dilute alloy of Au in Ru / r²SCAN / change in stacking fault energy per unit solute concentration: -38.531 mJ/m² per at.% / SF energy of the undoped metal: 702.062 mJ/m² / volume misfit of the solute atom: 3.464 Å3